Calculated properties

r2SCAN meta-GGA gives monoclinic ZnSeO$_4$·H$_2$O [C2/c, monoclinic] a volume of the conventional unit cell of 385.6 Å³ and a number of atoms in the cell of 36.

MACE-MPA-0 (machine-learned potential) predicts that hexagonal hafnium tantalum nitride HfTaN$_2$ [P-6m2, hexagonal] has a volume of the conventional unit cell (4 atoms) of 44.29 Å³.

PET-OMat-S (machine-learned potential) gives Ga3AsSb2 [I-4m2] a volume of the conventional unit cell (Z = 2) of 334.7 Å³ and a volume per atom of 27.89 Å³.

rev-vdW-DF2 gives Sn2Ge4SeTe5 [P3m1] a volume of the conventional unit cell of 357.3 Å³, a number of formula units Z of 1 and a volume per atom of 29.77 Å³.

DFT (PBE) gives monoclinic gallium yttrium nitride Ga$_3$YN$_4$ [Cm, monoclinic] a volume of the conventional unit cell of 213.9 Å³, a number of formula units Z of 2 and a volume per atom of 13.37 Å³.

r2SCAN meta-GGA predicts that In2N [R-3m] has a volume of the conventional unit cell (hexagonal axes, Z = 6) of 311.6 Å³.

r2SCAN meta-GGA predicts that CuFe2O4 [Cm] has a volume of the conventional unit cell of 588.0 Å³ and a number of formula units Z of 8.

r2SCAN meta-GGA predicts that trigonal potassium lutetium tungsten oxide KLuW$_2$O$_8$ [P-3m1, trigonal] has a volume of the conventional unit cell (Z = 1) of 220.6 Å³.